Computed values

At the DFT-r2SCAN level, V<sub>3</sub>Te<sub>4</sub> [C2/m, no. 12] shows a sizes of spin moments (with spin-orbit coupling, V) of 2.27 μB, a sizes of spin moments (with spin-orbit coupling, Te) of 0.14 μB and a net spin moment (with spin-orbit coupling) of 7.06 μB per formula unit.

At the r2SCAN+rVV10 level, Ta<sub>3</sub>Se<sub>2</sub>S<sub>4</sub> [P3m1, no. 156] shows a sizes of spin moments (with spin-orbit coupling, Ta) of 0.31 μB and a net spin moment (with spin-orbit coupling) of 2.00 μB per formula unit.